Simulation summary

Q: What does vdW-DF-cx give for rhombohedral InSnSe2 (indium tin selenide) [R3m]?
A: The cell volume V (hexagonal axes) is 693.4 Å³, the number of atoms in the cell is 24 and the volume per atom is 28.89 Å³.

Task: estimate the SG4 result for cubic BaPdZn3 intermetallic [Pm-3m].
Answer: cell volume V (5 atoms) 114.5 Å³

Q: What does r2SCAN+U give for PbNiO(BO3) [Pnma]?
A: The cell volume V is 327.6 Å³ and the number of formula units Z is 4.

Q: What does DFT (LDA) give for antiperovskite Ba3SnO [Pm-3m]?
A: The cell volume V (5 atoms) is 153.5 Å³ and the volume per atom is 30.69 Å³.

Q: What does r2SCAN-L give for monoclinic RuPd5 intermetallic [C2/m]?
A: The cell volume V is 179.5 Å³, the number of atoms in the cell is 12 and the volume per atom is 14.96 Å³.

Task: estimate the r2SCAN+rVV10 result for cubic V [Im-3m].
Answer: cell volume V (2 atoms) 26.39 Å³ and volume per atom 13.20 Å³

Task: estimate the DFT (PBEsol) result for tetragonal MgAl2Te4 (magnesium aluminum telluride) [P4/nbm].
Answer: cell volume V 402.3 Å³, number of formula units Z 2 and volume per atom 28.73 Å³

Q: What does HSE06+D3 give for tetragonal ordered Mo0.5W0.5S3 [P4cc]?
A: The cell volume V is 384.4 Å³ and the number of atoms in the cell is 16.

Task: estimate the PET-MAD-S 1.6 (machine-learned potential) result for orthorhombic Al3 As1 P2 [Imm2].
Answer: cell volume V (Z = 2) 255.5 Å³

Q: What does MACE-MPA-0 (machine-learned potential) give for monoclinic MnAu6Cd intermetallic [C2/m]?
A: The cell volume V (16 atoms) is 288.5 Å³ and the volume per atom is 18.03 Å³.

Task: estimate the DFT (r2SCAN) result for orthorhombic VCoNiIr intermetallic [Pmmm].
Answer: cell volume V 48.12 Å³ and number of formula units Z 1

Q: What does DFT (r2SCAN) give for hexagonal H1 Nb3 S6 Tl2 [P63/mcm]?
A: The cell volume V is 488.6 Å³ and the number of atoms in the cell is 24.

Task: estimate the PET-MAD-S 1.6 (machine-learned potential) result for orthorhombic Lu6Zn4CdSi (lutetium zinc cadmium silicide) [Cmmm].
Answer: cell volume V 509.3 Å³ and number of atoms in the cell 24

Q: What does r2SCANh give for trigonal NaLi2LuP2 (sodium lithium lutetium phosphide) [P-3m1]?
A: The cell volume V (6 atoms) is 102.5 Å³.

Q: What does DFT (PBEsol) give for Pd3Al [I4/mcm]?
A: The cell volume V (Z = 4) is 228.6 Å³.

Task: estimate the DFT (r2SCAN) result for tetragonal As7 Ge8 Hf1 Se1 Ta7 [P4mm].
Answer: cell volume V (24 atoms) 411.8 Å³

Task: estimate the DFT (r2SCAN) result for monoclinic Zr2CoGe2 (zirconium cobalt germanide) [C2/m].
Answer: cell volume V (Z = 4) 335.4 Å³ and volume per atom 16.77 Å³

Q: What does r2SCAN+rVV10 give for rhombohedral LuScSb2 (lutetium scandium antimonide) [R-3m]?
A: The cell volume V (hexagonal axes, Z = 3) is 317.9 Å³ and the volume per atom is 26.49 Å³.

Q: What does DFT (PBEsol) give for tetragonal As1 La1 Pd2 Sb1 [P4/nmm]?
A: The cell volume V (Z = 2) is 207.0 Å³ and the volume per atom is 20.70 Å³.

Task: estimate the DFT (PBE) result for cubic AgTaO3.
Answer: cell volume V 63.80 Å³, number of atoms in the cell 5 and volume per atom 12.76 Å³

Task: estimate the rev-vdW-DF2 result for ZrSn2PtS8 [P3m1].
Answer: cell volume V 259.9 Å³, number of atoms in the cell 12 and volume per atom 21.66 Å³

Task: estimate the DFT (PBE) result for rhombohedral LiMoN2 (lithium molybdenum nitride) [R3m].
Answer: cell volume V (hexagonal axes, Z = 3) 116.7 Å³ and volume per atom 9.729 Å³

Task: estimate the DFT (r2SCAN) result for monoclinic Tl2Te3 (thallium telluride) [C2/c].
Answer: cell volume V (20 atoms) 695.6 Å³

Task: estimate the PET-OMat-S (machine-learned potential) result for hexagonal HfWN2 (hafnium tungsten nitride) [P-6].
Answer: cell volume V 141.1 Å³ and number of atoms in the cell 12